| crystal | space group | case | method | remark | result |
|---|---|---|---|---|---|
| SrY2Si3O10 | P-1, no. 2 | strontium vacancy | r2SCAN with HSE06 band edges | - | transition level above valence band (+2/+1) 0.90 eV; transition level below conduction band (+2/+1) 5.92 eV; transition level above valence band (-1/-2) 1.86 eV; transition level below conduction band (-1/-2) 4.95 eV |
| BaAgInF6 | P312 | holes | r2SCAN with spin–orbit coupling | The holes are so heavy that they may hop rather than move in bands, which the calculation assumes | Seebeck coefficient at 900 K (doping 1e+18 per cm³) 871 μV/K; Seebeck coefficient at 900 K (doping 1e+19 per cm³) 672 μV/K; Seebeck coefficient at 900 K (doping 1e+20 per cm³) 474 μV/K; Seebeck coefficient at 900 K (doping 1e+21 per cm³) 272 μV/K |
| Nb | - | +1% biaxial strain in the (001) plane | EAM (force field) | - | energy relative to the unstrained cell 2.385 meV/atom; mean in-plane stress, positive in tension 2.039 GPa |
| (OF2)(PF5) | P1 | - | r2SCAN+rVV10 | - | volume 13.4 Å³/atom |
| Sr2CuIrIn4 | Amm2, no. 38 | - | PET-OMat-S (machine-learned potential) | - | formation energy -0.36 eV/atom |
| HoD3-type TbH3 | - | hole-type charge carriers | r2SCAN with spin–orbit coupling | The undoped crystal's own electrons and holes change the coefficient by 10 μV/K or more up to 10¹⁹ per cm³ at 300 K, up to 10¹⁹ at 600 K and up to 10²⁰ at 900 K, and the second set's often at heavier doping and lower temperature too. Those values hang on the gap, and on giving electrons and holes the same relaxation time. r2SCAN can close a real gap. In the DFT code and without spin-orbit coupling, HSE06 gives these bands a gap of 0.27 eV | Seebeck coefficient at 900 K (doping 1e+18 per cm³) 18 μV/K; Seebeck coefficient at 900 K (doping 1e+19 per cm³) 46 μV/K; Seebeck coefficient at 900 K (doping 1e+20 per cm³) 114 μV/K |
| Cu2InGaSe4 | I-4, no. 82 | +1% uniaxial strain along [110] | r2SCAN | - | volume 23.3 Å³/atom |
| Ca3LaTe4 | I4/mmm | - | r2SCAN+rVV10 | - | reflectance (450 nm) 23 %; reflectance (550 nm) 17 %; reflectance (633 nm) 13 %; reflectance (650 nm) 12 % |